In$_{5}$N$_{2}$AsSb$_{2}$ (Cm, No. 8) was studied in PBEsol, where its Debye temperature (elastic) equals 228.6 K.